Formula, Space group, Case, Method, Remark, Result, measured
LuHCl2, P63/mmc, -, r2SCAN+rVV10 shifted to the HSE06 gap, -, long-wavelength refractive index 1.98; high-frequency relative permittivity 3.92; 589 nm refractive index 2.02; birefringence Δn at long wavelengths 0.099; optical anisotropy Δn (589 nm) 0.111; Abbe number 36, -
betaII-lithium orthovanadate, -, -, r²SCAN, -, max. phonon frequency 940 cm^-1; highest longitudinal-optic mode frequency at the Brillouin zone centre 940 cm^-1; DOS-weighted average phonon frequency ω_av 428 cm^-1; equivalent Debye temperature for the first phonon frequency moment 821 K; maximum phonon gap width Δω_max 223 cm^-1; ZPE 79.6 meV per atom, -
AgSn2TeSe3, R-3m, "neutral V_Ag, 28-atom supercell, referenced to the pure elements", optB88-vdW, doubtful: it includes the strain energy of another functional's geometry, formation energy E_f -0.62 eV, -
dimorphite (As4S3), Pnma, -, r2SCAN+rVV10, -, crystal density 3.55 g/cm³; formation energy with respect to competing phases 16 meV per atom; cohesive energy of the solid 3.19 eV per atom, "density = 3.58 g/cm³ (dimorphite (II), natural mineral)"
ordered Cd0.5Zn0.5Te, I-42d, -, r2SCAN+SOC, -, thermoelectric power of the undoped crystal parallel to the a axis at 900 K -441 μV/K; intrinsic Seebeck coefficient along the c axis at 900 K -435 μV/K, -
NiPt3, P4/nmm, -, optPBE-vdW, -, net spin moment 0.19 μB/atom, -
InAl2P2Sb, Cm, -, r²SCAN, doubtful, hole conductivity effective mass (directional harmonic mean) 0.247 mₑ, -
CaNi3, R-3m, -, r²SCAN, -, 3d-projected electron count per Ni site in the occupied bands 8.9; E_F-referenced center of mass of the occupied Ni 3d partial DOS -1.81 eV, -
Ni3Pd5Ag, I4mm, "double counting: fixed, bands: pbesol, kelvin: 600", "PBEsol+DMFT at 600 K with a fixed double counting, paramagnetic", -, paramagnetic DMFT band gap 0.0 eV; largest screened local moment along one axis from paramagnetic DMFT 0.72 Bohr magnetons; largest equal-time local moment along one axis in DMFT 1.07 Bohr magnetons, -
Y6Sb3As2Se, C2/m, -, r2SCAN+rVV10, -, bulk elastic modulus 74 GPa, -
β-Al0.25In0.25Ga1.5O3/β-In0.5Ga1.5O3 on β-Al0.25In0.25Ga1.5O3(010), -, -, a dielectric-dependent hybrid+SOC, this method failed a lab check: barrier for holes, valence band offset ΔE_v (positive if lower in β-In0.5Ga1.5O3) -0.025 eV, -
NaBiHgF6, P3, -, r²SCAN, -, electron DOS effective mass 3.1 mₑ; N_c at 300 K 1.3e+20 cm⁻³; E_CB2 − E_CB1 2.51 eV; hole effective mass m_h* 2.3 mₑ; hole DOS mass m_dh 2.1 mₑ; valence band effective density of states N_v at 300 K 7.9e+19 cm⁻³, -
Sr3Gd4O9, R3, -, r²SCAN, -, E_f -3.37 eV per atom, -
Bi15Po2O16Cl15, P4mm, -, r2SCAN+rVV10, -, E_f -1.41 eV per atom, -
C10H4Cl2N4Se4, P21/c, on the lattice of C10H4Cl2N4S4, r2SCAN+D3(BJ)-ATM, -, hole conductivity effective mass (directional harmonic mean) 1.766 mₑ, -
Mg2Hg2TeSe3, Fmm2, -, GGA-PBEsol, -, bulk elastic modulus 46 GPa, -
Ba2ZnPtO6, Fm-3m, -, r²SCAN, -, "absorption cross section per particle volume (C_abs/V) for a small sphere immersed in water, 400 to 700 nm 8.5 μm²/μm³; absorption cross section per particle volume (C_abs/V) for a small sphere immersed in water, 700 to 1350 nm 8.5 μm²/μm³", -
Hf4AuGeN2, P-6m2, "neutral Au vacancy, 32-atom cell, from the pure elements", r²SCAN, -, formation energy E_f 2.44 eV, -
Cs3SiF7, P4/mbm, electrons, HSE06+SOC, -, thermopower at 300 K for a doping level of 1e+18 cm⁻³ -390 μV/K; thermopower at 300 K for a doping level of 1e+19 cm⁻³ -200 μV/K; thermopower at 300 K for a doping level of 1e+20 cm⁻³ -61 μV/K, -
MgAlON, Pca21, -, r²SCAN, -, second-order elastic constant C44 77.5 GPa; second-order elastic constant C55 90.5 GPa; second-order elastic constant C66 74.6 GPa, -
La5GaSe8, I-4, n-type carriers, r2SCAN+SOC, -, thermopower at 600 K for a doping level of 1e+18 cm⁻³ -571 μV/K; thermopower at 600 K for a doping level of 1e+19 cm⁻³ -375 μV/K; thermopower at 600 K for a doping level of 1e+20 cm⁻³ -199 μV/K; thermopower at 600 K for a doping level of 1e+21 cm⁻³ -111 μV/K, -
YPd9In2, P4/mmm, -, r²SCAN, -, "optical dielectric constant (real part, 633 nm) 1.8; imaginary part of the dielectric function at 633 nm 25", -
pentaniobium trisilicide, P63/mcm, "neutral V_Nb, Wyckoff 4d, x = 1/3, y = 2/3, z = 0, niobium-rich growth", r²SCAN, -, unrelaxed formation energy E_f 2.97 eV; change in total magnetization 0.0 Bohr magnetons, -
CaInSn, P21/c, -, r²SCAN, -, electronic density of states N(E_F) with SO coupling 0.20 per eV per atom, -
MnSnO4, I-4m2, temperature: 600 K, r2SCAN+U, -, lattice thermal conductivity κ_L 6.4 W m⁻¹ K⁻¹; phonon thermal conductivity of the isotopically pure crystal 6.4 W m⁻¹ K⁻¹; lattice thermal conductivity at a crystallite size of 100 nm 5.1 W m⁻¹ K⁻¹; lattice component of thermal diffusivity 2.0 mm²/s; constant-volume heat capacity 3.15 MJ/(m³ K); heat-capacity-weighted mean anharmonic linewidth relative to frequency (%) 4.8, -
ordered Ta0.5Nb0.5W, C2/m, constrained to the TaW2Mo lattice, WC, -, DOS near E_F (about ±0.2 eV) 0.696 states/eV per atom; mean Fermi velocity ⟨v_F⟩ 6.604 10⁵ m/s, -
RbAgO(110) [I4/mmm]/CaWO4(001) [I41/a] interface, -, -, r2SCAN+rVV10 with HSE06 band edges, -, valence band offset ΔE_v (positive if lower in CaWO4) 2.48 eV; conduction band offset ΔE_c (positive if lower in CaWO4) -0.220 eV, -
B2Al4AsSb5, P3m1, shear strain of +6.75% between the [0001] and [1-100] directions, r²SCAN, without LO-TO splitting, maximum zone-center phonon frequency (no LO-TO splitting) 544 cm^-1, -
CaLaRhPt, Amm2, -, r²SCAN, -, second-order elastic constant C44 26.6 GPa; second-order elastic constant C55 32.6 GPa; second-order elastic constant C66 28.4 GPa, -
Hf2NbRu2Cu, P4mm, -, GGA-PBEsol, -, cell volume per atom 16.0 Å³ per atom, -
GaAlS3, Cc, -, r2SCAN shifted to the HSE06 gap, -, long-wavelength refractive index 2.24; high-frequency relative permittivity 5.02; 589 nm refractive index 2.33; birefringence Δn at long wavelengths 0.028; optical anisotropy Δn (589 nm) 0.029; Abbe number 19, -
Ba2Cu(PO4)2, C2/m, -, r2SCAN+U, -, E above hull 0.0 meV per atom; crystal density 4.21 g/cm³, -